First-principles data

Crystal & Symmetry & Method & Remark & Result \\
\hline
Y2ZrIr3 & P6_3/mmc, hexagonal & DFT-r2SCAN & - & conventional cell volume 233.0 Å³; number of formula units Z 2; volume per atom 19.42 Å³ \\
SrMn2NAs & Cmcm, orthorhombic & DFT-HSE06 & doubtful: it relaxed to a cell whose proportions differ from the given one's by over 8% & volume of the conventional unit cell (Z = 4) 360.8 Å³; volume per atom 18.04 Å³ \\
RhCo4Ga5 & P4/mmm, tetragonal & SevenNet-l3i5 (machine-learned potential) & - & unit cell volume (10 atoms) 124.4 Å³ \\
YNiAl2 & Cmcm, orthorhombic & r2SCANh & - & unit cell volume 282.6 Å³; number of atoms in the cell 16 \\
KCdI2Br & P4/mmm, tetragonal & DFT-HSE06 & - & unit cell volume 195.1 Å³; number of formula units Z 1; volume per atom 39.02 Å³ \\
4H-SnS2 & - & PBE+D3(BJ) & - & cell volume V 135.5 Å³; number of atoms in the cell 6 \\
Na6RhF12 & P-1, triclinic & DFT-r2SCAN & - & cell volume V (19 atoms) 262.2 Å³; volume per atom 13.80 Å³ \\
Sr14Nb6O29 & P1, triclinic & DFT-HSE06 & - & volume of the conventional unit cell (49 atoms) 764.9 Å³ \\
HfTi3S8 & Cm & GFN1-xTB (tight binding) & doubtful: it relaxed to a cell whose proportions differ from the given one's by over 8% & conventional cell volume 500.9 Å³; number of atoms in the cell 24; volume per atom 20.87 Å³ \\
Li3O & P-3m1, trigonal & DFT-r2SCAN & - & volume of the unit cell (Z = 12) 543.8 Å³; volume per atom 11.33 Å³ \\
TaNbN2 & Imm2, orthorhombic & PW91 & - & unit-cell volume 87.96 Å³; number of formula units Z 2; volume per atom 11.00 Å³ \\
stannite Cu2CdGeTe4 & - & PET-OMat-S (machine-learned potential) & - & unit cell volume 472.0 Å³; number of atoms in the cell 16 \\
TlAlTe2 & I4/mcm, tetragonal & r2SCAN+rVV10 & - & volume of the conventional unit cell (Z = 4) 495.4 Å³ \\
B2 SrCd & - & DFT-r2SCAN & - & unit cell volume 65.88 Å³; number of atoms in the cell 2 \\
NaGdTe4 & P4/nbm, tetragonal & r2SCAN+rVV10 & - & unit-cell volume 368.5 Å³; number of formula units Z 2 \\
Zr8Pb5C6 & P-6m2 & DFT-r2SCAN & - & unit-cell volume 350.9 Å³; number of atoms in the cell 19 \\